Task: estimate the DFT-r2SCAN result for Na2Pd (space group I4/mcm).
Answer: net spin moment 0.00 Bohr magnetons per atom

Task: estimate the r²SCAN+U result for Sr3CoO5 (space group No. 173) (remark: the magnetic order is undecided).
Answer: net spin moment 0.56 Bohr magnetons per atom

Q: What does r²SCAN+rVV10 give for AgTa3S6 (space group P-62m)?
A: The net spin moment is 0.00 Bohr magnetons per atom.

Task: estimate the PBE+U result for Cs4MnCo3F12 (space group No. 12).
Answer: net spin moment 0.20 Bohr magnetons per atom

Q: What does DFT-r2SCAN give for WCoSn (space group No. 216)?
A: The net spin moment is 0.33 Bohr magnetons per atom.

Q: What does r²SCAN+rVV10 give for CsAuIBr2 (space group No. 139)?
A: The net spin moment is 0.00 Bohr magnetons per atom.

Q: What does DFT-r2SCAN give for WCrP2 (space group P-6m2)?
A: The net spin moment is 0.00 Bohr magnetons per atom.

Q: What does DFT-r2SCAN give for Cu2MgTe2 (space group P-3m1)?
A: The net spin moment is 0.00 Bohr magnetons per atom.